Computed values

At the r2SCAN + spin-orbit coupling level, ZrS2O8 (Pnma) shows a VB spin splitting of 0.00 meV, a valence-band spin-splitting coefficient α of 0.00 eV Å, a conduction-band spin splitting Δc of 0.00 meV and a coefficient α of the linear-in-k spin splitting in the conduction band of 0.00 eV Å.
According to DFT-r2SCAN, Mg4Cu2In5 (P2/m) has an average Bader volume per Mg atom of 6.8 Å3, an average Bader volume per Cu atom of 23.5 Å3 and an average Bader volume per In atom of 30.5 Å3.
At the r2SCAN+U+rVV10 level, Mn3Rb6Cl14 (P3) shows a magnetic moment per atom of 0.57 μB per atom.
According to r2SCAN+rVV10, PtRb2Cl6 (Fm-3m) (at T = 300 K) has a κ_lat of 0.93 W/m-K, a κL (isotopically pure) of 0.95 W/m-K, a phonon thermal conductivity for a grain size of 100 nm of 0.82 W/m-K, a thermal diffusivity α (lattice only) of 0.63 mm²/s, a CV per unit volume of 1.48 MJ/(m³ K) and a heat-capacity-weighted anharmonic phonon linewidth as a percentage of frequency of 4.4.